Calculated properties

| Formula | Space group | Case | Functional | Remark | Result |
|---|---|---|---|---|---|
| Mo4GaC2P | P-6m2 | - | SCAN | doubtful: it includes the strain energy of another functional's geometry | E$_{form}$ -0.14 eV atom⁻¹ |
| CaIr2B2 | Fddd | holes | r2SCAN + spin-orbit coupling | The undoped crystal's own electrons and holes change the coefficient by 10 μV/K or more up to 10²¹ per cm³ at 300 K, up to 10²¹ at 600 K and up to 10²¹ at 900 K, and the second set's often at heavier doping and lower temperature too. Those values hang on the overlap, and on giving electrons and holes the same relaxation time. r2SCAN can close a real gap. HSE06 gives these bands no gap | thermoelectric power at room temperature and a carrier density of 1e+18 cm⁻³ 11 μV/K; thermoelectric power at room temperature and a carrier density of 1e+19 cm⁻³ 11 μV/K; thermoelectric power at room temperature and a carrier density of 1e+20 cm⁻³ 11 μV/K; thermoelectric power at room temperature and a carrier density of 1e+21 cm⁻³ 16 μV/K |
| monoclinic La$_2$PtSn$_3$ | No. 8 | - | r²SCAN | - | ε$_2$ at 0.5 eV excluding the intraband (Drude) term 76; ε$_2$ at 0.75 eV excluding the intraband (Drude) term 52; ε$_2$ at 1 eV excluding the intraband (Drude) term 38; ε$_2$ at 1.25 eV excluding the intraband (Drude) term 30; ε$_2$ at 1.5 eV excluding the intraband (Drude) term 26; ε$_2$ at 2 eV excluding the intraband (Drude) term 23 |
| tetragonal Ir$_2$Mg$_2$Y | No. 139 | - | r²SCAN | - | V/N 19.5 Å^3/atom |
| Zr$_5$Ge$_3$(10-10) on top of MgAl$_2$O$_4$(110) | - | - | r2SCAN+rVV10 | this method failed a lab check: work of separation | work of separation W$_{sep}$ 2.19 J m⁻² |
| tetragonal BN$_3$Sr$_3$ | No. 123 | hydrogen interstitial defect, in the growth regime where the defect forms most readily | r2SCAN with HSE06 band edges | - | formation energy in the +1 charge state with the Fermi level at the valence band maximum -0.62 eV; formation energy in the 0 charge state with the Fermi level at the valence band maximum 0.70 eV; formation energy in the -1 charge state with the Fermi level at the valence band maximum 2.20 eV |
| hexagonal As$_2$Ba$_3$Na$_3$P | No. 189 | - | r2SCAN+rVV10 | - | ⟨V$_{Bader}$⟩(Na) 10.7 Å3; ⟨V$_{Bader}$⟩(Ba) 30.4 Å3; ⟨V$_{Bader}$⟩(As) 45.6 Å3; ⟨V$_{Bader}$⟩(P) 49.2 Å3 |
| tetragonal Cd$_4$SSe$_2$Te | No. 121 | - | r2SCAN+rVV10 | - | crystallographic density D$_x$ 5.51 g/cm³; energy above the convex hull of competing phases 11 meV per atom; atomisation energy per atom 2.72 eV atom⁻¹ |
| orthorhombic C$_2$CaO$_6$Sr | No. 26 | oxygen vacancy defect, on the 2b lattice site at 0.5, 0.15, 0.88 | DD-RSH-CAM | - | charge-state transition level (-/2-) referenced to the VBM 8.87 eV; charge-state transition level (-/2-) under the CBM 0.57 eV |
| monoclinic Ba$_3$P$_4$Zn$_2$ | No. 12 | - | PET-MAD-S 1.6 (machine-learned potential) | - | softest optical mode frequency at q = 0 (negative if unstable) 67.34 cm⁻¹ |
| monoclinic Cu$_8$O$_{17}$Sr$_8$ | No. 12 | - | HSE | - | calculated single-spin-channel band gap 1.72 eV |
| high-temperature clinoenstatite (magnesium metasilicate) | No. 15 | - | phonons at Γ and the response to a field (r2SCAN) | - | total (electronic + ionic) dielectric constant passed to AMSET 6.4; effective polar optical phonon energy 82 meV |